DFT results

Calculations on orthorhombic CdHg4Se5 (cadmium mercury selenide) [Imm2] with GGA-PBEsol (remark: without LO-TO splitting) yield a highest-frequency Γ mode without LO–TO splitting of 183 cm^-1. Calculations on monoclinic LaMg9Ni3 intermetallic [C2/m] with r2SCAN meta-GGA yield a PDOS(E_F) of lanthanum 5d orbitals per eV per atom of La of 1.71, a PDOS(E_F) of lanthanum 4f orbitals per eV per atom of La of 0.082 and a PDOS(E_F) of nickel 3d orbitals per eV per atom of Ni of 0.50. With r²SCAN+rVV10, we obtain for monoclinic C8H20Br4N2Pb [P21/c] a principal EFG component V_zz at the N site of 1.47 ×10²¹ V/m², an asymmetry parameter η of the N EFG tensor of 0.38, an abs(C_Q) for N of 0.724 MHz, a highest nuclear quadrupole resonance frequency of nitrogen of 0.612 MHz, a principal EFG component V_zz at the Pb site of -8.15 ×10²¹ V/m² and an asymmetry parameter η of the Pb EFG tensor of 0.27. With GGA-PBEsol, we obtain for Sn2STe [P4/mmm] (on the lattice of Pb2STe) an average nearest-neighbor distance of 3.096 angstrom and a ⟨d_NN⟩ (Sn site, 6-fold coordination) of 3.101 angstrom. Calculations on Ga4AsP3 [P-43m] with r2SCAN meta-GGA yield an inverse volume compressibility of 83.6 GPa. With HSE06 hybrid DFT, we obtain for orthorhombic ScFeCo2Sb2 (scandium iron cobalt antimonide) [Pmn21] a computed E_g (one spin channel) of 0.97 eV. With HSE06 + spin-orbit coupling, we obtain for electrons in Ag2InGaTe4 [I-4] a maximum PF/τ at 300 K of 1.1 ×10¹⁰ W/(m K² s), a maximum PF/τ at 600 K of 3.6 ×10¹⁰ W/(m K² s) and a maximum PF/τ at 900 K of 12 ×10¹⁰ W/(m K² s). Calculations on rhombohedral LuZnPO [R-3m] with r2SCAN meta-GGA yield a volume of 15.8 Å³/atom. With r2SCAN meta-GGA, we obtain for orthorhombic CdPt3O6 (cadmium platinum oxide) [Cmmm] a K/G of 2.85, a longitudinal speed of sound of 5.36 km s⁻¹, a shear wave velocity of 2.62 km s⁻¹, a mean sound speed of 2.94 km s⁻¹, a characteristic Debye temperature Θ of 386 K and a κ_L,min of 1.1 W/(m K). With HSE06 hybrid DFT, we obtain for Co2Mn3Ti(PO4)6 [P1] a maximum absolute local magnetic moment on Mn (atomic-sphere integration) of 3.31 μ_B and a maximum absolute local magnetic moment on Co (atomic-sphere integration) of 2.65 μ_B. Calculations on a neutral palladium-on-hafnium antisite (PdHf) (15-fold site) in triclinic Hf2TiPd4As4 (hafnium titanium palladium arsenide) [P1] (supercell size: 33 atoms, reference: pure elements) with GGA-PBEsol yield an energy of formation of 2.38 eV. With HSE06 + spin-orbit coupling, we obtain for p-type conduction in tetragonal Li6MoN4 (lithium molybdenum nitride) [P42/nmc] a S at carrier concentration 1e+18 cm⁻³ and T = 600 K of 717 μV K⁻¹, a S at carrier concentration 1e+19 cm⁻³ and T = 600 K of 519 μV K⁻¹, a S at carrier concentration 1e+20 cm⁻³ and T = 600 K of 326 μV K⁻¹ and a S at carrier concentration 1e+21 cm⁻³ and T = 600 K of 159 μV K⁻¹. With r²SCAN + spin-orbit coupling, we obtain for orthorhombic Fe2Pd6Al intermetallic [Fmmm] a magnetocrystalline anisotropy constant of 0.19 MJ/m³, an E_MAE of 0.077 meV per magnetic atom, a μ₀H_K of 0.69 T, a magnetic hardness parameter κ of 0.70, a theoretical maximum energy product of 98 kJ/m³ and a μ₀M_spin of 0.70 T. Calculations on monoclinic Rh3Pd2Pt4 intermetallic [C2/m] with r2SCAN meta-GGA yield a volume of 14.8 Å³/atom. With r2SCAN meta-GGA, we obtain for a dilute Al solute in rock-salt HfN [Fm-3m] (remark: it replaces Hf; with a chemical potential of -1.16 eV for the replaced atom) a heat of solution ΔH_sol from the pure element of 0.84 eV. Calculations on monoclinic Na2Pb3PuS6 (sodium lead plutonium sulfide) [C2/m] with r²SCAN+rVV10 yield an energy above the convex hull of 10 meV/atom, a cohesive energy E_c of 3.98 eV per atom, a ρ of 6.27 g/cm³ and a formation energy with SOC of -1.111 eV per atom. Calculations on nitrogen substituting for oxygen (NO) in double perovskite Ba2MgWO6 [Fm-3m] with r²SCAN with HSE06 band edges yield a number of unpaired electrons (q = +3) of 0.00, a number of unpaired electrons (q = +2) of 1, a number of unpaired electrons (q = +1) of 2, a number of unpaired electrons (q = 0) of 1 and a number of unpaired electrons (q = -1) of 0.00. Calculations on an atomically thin sheet of rhombohedral TaSe2 (tantalum selenide) [R-3m] (number of layers: 2) with vdW-DF2 yield an energy of cleavage of 0.29 J m⁻². With r²SCAN+SOC, we obtain for ZrTa2Ru6In3 [Cmmm] a volume of 16.3 Å³/atom. Calculations on RbCsMgBrCl3 [I4mm] with vdW-DF2 yield an excess enthalpy over a mechanical mixture of I4mm RbCsMgCl4 and I4mm RbCsMgBr4 of -12.10 meV/atom. With DFT-LDA, we obtain for tetragonal Na2H4InO4Br [P4/nmm] (remark: doubtful: it includes the strain energy of another functional's geometry) a formation energy from the elements of -1.51 eV per atom. With HISS, we obtain for trigonal Sc4Sb2SiP [P-3m1] a density of electronic states g(E) within roughly 0.2 eV on either side of the Fermi level of 0.260 states/eV per atom. Calculations on tetragonal MgBeSi2As4 [I-4] (temperature: 600 K) with r2SCAN meta-GGA yield a cubic anharmonic force as a percentage of the harmonic force at classical thermal displacements of 22, a percentage contribution of four-phonon processes to the scattering of heat-carrying phonons of 18 and a coherences' conductivity κ_C as a percentage of total lattice thermal conductivity of 1. Calculations on orthorhombic WCo3 intermetallic [Pmmn] with r2SCAN meta-GGA yield a ρλ product along the least favorable axis of 23.8 ×10⁻¹⁶ Ω m². With r²SCAN+rVV10, we obtain for orthorhombic As [Cmce] a density of states at the Fermi level of 0.005 per eV per atom. Calculations on the (111) face of cubic Co3SnB (cobalt tin boride) [Pm-3m] (top layer a half-occupied layer of B, then Co3Sn) with r2SCAN meta-GGA yield a WF of 4.70 eV. With r²SCAN+U shifted to the HSE06 gap, we obtain for NiVO(PO4)2 [Pnma] a computed absorption edge offset above E_g of 0.00 eV, an absorption threshold for vertical transitions at α = 10 μm⁻¹ of 1.92 eV, a direct optical absorption coefficient α at λ = 589 nm of 8.4 per μm and an ideal solar conversion efficiency of a 0.5 micron thick PV cell without phonon-assisted absorption of 31.9 %. With r2SCAN meta-GGA, we obtain for monoclinic Sr2SiS4 [P21/m] an energy above the convex hull of 0.0 meV/atom, a cohesive energy E_c of 4.69 eV per atom and a ρ of 3.19 g/cm³. Experiment gives it a density of 3.18 g/cm³ (monoclinic, direct density measurement). Calculations on monoclinic C3H7Br2NO2Pb [P21/c] with r²SCAN+rVV10 yield an electron effective mass of 0.39 m0. Calculations on trigonal TiSnS2 (titanium tin sulfide) [P3m1] with r²SCAN+rVV10 yield a layer thickness d (between outermost atomic centres) of 5.42 angstrom, a layer strain upon isolation from the bulk of 0.9 %, a bulk interlayer spacing of 8.37 angstrom and a d_min (interlayer, atom to atom) of 3.41 angstrom. With BEEF-vdW, we obtain for monoclinic In2Sb2S3Te3 [P2/m] a formation energy from the elements of -0.27 eV per atom. Calculations on NbMoSi4 [C2/m] with HSE06 hybrid DFT (remark: without LO-TO splitting) yield a highest-frequency Γ mode without LO–TO splitting of 409 cm^-1.